Q: What does strained cells' stresses (r2SCAN+U) give for Hg3WO4 (C2/c, No. 15) (temperature: 600, bands: hse06, carriers: holes, doping: 19)?
A: The P-wave modulus (AMSET input) is 58 GPa.

Task: estimate the strained cells' stresses (r2SCAN+rVV10) result for C (Immm, No. 71).
Answer: P-wave modulus (AMSET input) 95 GPa

Q: What does strained cells' stresses (r2SCAN) give for Al2Se3 (Cc)?
A: The P-wave modulus (AMSET input) is 63 GPa.

Task: estimate the strained cells' stresses (r2SCAN+rVV10) result for Sr3LuBi3 (R3c).
Answer: P-wave modulus (AMSET input) 70 GPa